At the r2SCAN meta-GGA level, the (11-22) face of AlB2-type U2Ti shows a WF of 3.70 eV.
According to r2SCAN meta-GGA, HfCoAs2 (No. 129) has a net magnetic moment μ of 0.26 μB/atom.
At the r2SCAN meta-GGA level, Hf4SiC2As (P-6m2) shows a modulus of rigidity (G) of 113 GPa, a Young modulus of 279 GPa, a Poisson ratio of 0.23, a ρ of 11.2 g cm⁻³, a modulus of hydrostatic compression of 173 GPa and a universal anisotropic index of 0.19.
At the GW (G0W0 from HSE06) level, KSbI4 (No. 12) shows a computed lowest direct band-gap energy E_dir of 2.985 eV.